Calculated properties

[B3LYP] Ti₂Pt₂GeSi [R3m]: cell volume V (hexagonal axes) = 635.1 Å³, number of formula units Z = 6
[DFT-r2SCAN] zinc-blende TlSb: cell volume V (8 atoms) = 300.3 Å³, volume per atom = 37.54 Å³
[DFT-PBEsol] Ba₄Zn₂Bi₃P [Cm]: cell volume V (Z = 2) = 683.1 Å³, volume per atom = 34.15 Å³
[LAK] AuIn₂SbTe₂ [I-4m2]: cell volume V (12 atoms) = 433.6 Å³, volume per atom = 36.14 Å³
[rev-vdW-DF2] GaGe2SbSe5 [P3m1]: cell volume V = 211.7 Å³, number of formula units Z = 1
[r2SCAN+rVV10] RbCoF₆ [R-3m]: cell volume V (hexagonal axes) = 345.8 Å³, number of atoms in the cell = 24, volume per atom = 14.41 Å³
[DFT-PBEsol] TaNi₂Al₃ [P4/mmm]: cell volume V (Z = 1) = 79.30 Å³
[DFT-r2SCAN] MoO₃ [I4₁/a]: cell volume V (Z = 16) = 974.1 Å³
[MACE-MPA-0 (machine-learned potential)] IrCo₄Ni₂ [R3m]: cell volume V (hexagonal axes, 21 atoms) = 246.7 Å³
[LAK] In3Te [R-3m]: cell volume V (hexagonal axes) = 403.3 Å³, number of atoms in the cell = 12
[DFT-r2SCAN] BaMgPt₂Ga₂ [P-3m1]: cell volume V (6 atoms) = 128.9 Å³, volume per atom = 21.48 Å³
[DFT (LDA)] TaIr₂Ga [I4/mmm]: cell volume V = 116.2 Å³, number of formula units Z = 2
[DFT-HSE06] CdAs₂ [P-3m1]: cell volume V = 66.83 Å³, number of atoms in the cell = 3
[DFT-r2SCAN] Zr3NbCN3 [Amm2]: cell volume V (Z = 2) = 191.2 Å³
[PET-OMat-S (machine-learned potential)] Mg2Cu [Fddd]: cell volume V (Z = 16) = 865.1 Å³
[MACE-MPA-0 (machine-learned potential)] IrPtAl₂ [P4/mmm]: cell volume V = 56.77 Å³, number of atoms in the cell = 4